Calculated properties

Task: estimate the r²SCAN+D4 result for triclinic As2Te10Cl4 (space group P1).
Answer: conventional cell volume (Z = 1) 566.1 Å³ and volume per atom 35.38 Å³

Q: What does HSE06 give for orthorhombic YCa3Ge2SbTeO14 (space group Pmna)?
A: The cell volume V (Z = 2) is 517.4 Å³ and the volume per atom is 11.76 Å³.

Task: estimate the r2SCAN result for CuAl2-type RhZr2.
Answer: cell volume 238.3 Å³ and number of atoms in the cell 12

Task: estimate the r²SCAN+U result for LiFeO2 (space group P41212).
Answer: unit cell volume (Z = 4) 184.3 Å³

Q: What does r2SCAN give for tetragonal NiCo3Zr8 (space group P422)?
A: The cell volume V is 219.4 Å³ and the number of atoms in the cell is 12.

Q: What does rev-vdW-DF2 give for Sn3Zr3C4Ge2 (space group P3m1)?
A: The volume of the unit cell is 234.2 Å³ and the number of formula units Z is 1.

Task: estimate the r²SCAN+rVV10 result for Tl2TeS2 (space group Cmc21).
Answer: volume of the conventional unit cell (Z = 4) 567.4 Å³

Q: What does PET-MAD-S 1.6 (machine-learned potential) give for monoclinic NbTa3O10 (space group Pm)?
A: The unit cell volume is 193.8 Å³ and the number of formula units Z is 1.

Task: estimate the r2SCAN result for Tl2MoO6 (space group P63/mcm).
Answer: unit-cell volume 231.3 Å³ and number of atoms in the cell 18

Task: estimate the PET-OMAD-S+D3(BJ) (machine-learned potential) result for cristobalite-type germanium(IV) oxide (space group P4_12_12).
Answer: unit cell volume (12 atoms) 166.8 Å³

Task: estimate the r2SCAN result for monoclinic Au8Cu2Hf (space group C2/m).
Answer: conventional cell volume (22 atoms) 367.0 Å³ and volume per atom 16.68 Å³

Q: What does revPBE+D3 give for orthorhombic LuLa3Se6 (space group Pnnm)?
A: The volume of the unit cell is 1045 Å³, the number of formula units Z is 4 and the volume per atom is 26.13 Å³.

Task: estimate the r²SCAN+rVV10 result for monoclinic PaSe2I2 (space group C2/m).
Answer: unit cell volume 721.4 Å³, number of atoms in the cell 20 and volume per atom 36.07 Å³

Task: estimate the r²SCAN+rVV10 result for rhombohedral FeGeTe3 (space group R-3).
Answer: cell volume (hexagonal axes) 821.1 Å³, number of atoms in the cell 30 and volume per atom 27.37 Å³

Task: estimate the r2SCAN result for tetragonal GaCuGeS4 (space group I-4).
Answer: unit cell volume (Z = 2) 286.6 Å³ and volume per atom 20.47 Å³

Task: estimate the PBEsol result for monoclinic In5Co2Zr4 (space group P2/m).
Answer: unit cell volume (11 atoms) 216.4 Å³ and volume per atom 19.67 Å³

Q: What does r2SCAN give for tetragonal Ru3Y5 (space group I4/mcm)?
A: The volume of the unit cell is 753.9 Å³, the number of atoms in the cell is 32 and the volume per atom is 23.56 Å³.

Q: What does PBE give for tetragonal Zr2CN (space group P4/mmm)?
A: The cell volume V is 50.39 Å³ and the number of atoms in the cell is 4.

Q: What does PBE+D3(BJ) give for zinc-blende cadmium monosulfide (space group F-43m)?
A: The unit cell volume (8 atoms) is 201.2 Å³.

Q: What does B3LYP give for H-phase AlTi2C?
A: The unit cell volume (Z = 2) is 112.3 Å³ and the volume per atom is 14.04 Å³.

Q: What does r2SCAN give for orthorhombic Be2RaSi2O7 (space group Pmn2_1)?
A: The cell volume (Z = 2) is 275.3 Å³.

Q: What does HSEsol give for In3Au2Co2Sb3 (space group P3m1)?
A: The conventional cell volume (Z = 1) is 201.0 Å³.

Task: estimate the LDA result for trigonal In2CdPt9 (space group P-3m1).
Answer: conventional cell volume (12 atoms) 187.5 Å³ and volume per atom 15.63 Å³

Q: What does PBEsol give for Cs2AgPBr6 (space group Fm-3m)?
A: The unit cell volume (40 atoms) is 1213 Å³.

Q: What does r²SCAN+rVV10 give for monoclinic Ag2AsSe3 (space group P2_1/c)?
A: The unit cell volume (Z = 4) is 574.8 Å³.

Q: What does r2SCAN give for orthorhombic Y2Ba3O6 (space group Cmce)?
A: The unit cell volume is 823.2 Å³ and the number of atoms in the cell is 44.

Q: What does PBEsol give for trigonal Zn2Cu2MgSr (space group P-3m1)?
A: The conventional cell volume is 113.5 Å³ and the number of formula units Z is 1.

Task: estimate the r2SCAN result for hexagonal PaLiO3 (space group P6_3/mmc).
Answer: volume of the unit cell (Z = 2) 119.3 Å³

Q: What does r2SCAN give for orthorhombic Zn3PdNi2Rh3Al3 (space group Imm2)?
A: The unit cell volume is 309.3 Å³, the number of formula units Z is 2 and the volume per atom is 12.89 Å³.

Task: estimate the optB88-vdW result for rhombohedral Li2CsSbBr6 (space group R-3).
Answer: volume of the unit cell (hexagonal axes, 30 atoms) 1035 Å³ and volume per atom 34.50 Å³

Q: What does r2SCAN give for orthorhombic AgCs2SbTe4 (space group Fddd)?
A: The unit cell volume (Z = 8) is 2710 Å³ and the volume per atom is 42.35 Å³.

Task: estimate the r2SCAN result for monoclinic AuAgTeS3 (space group P2_1/m).
Answer: volume of the conventional unit cell (Z = 2) 280.1 Å³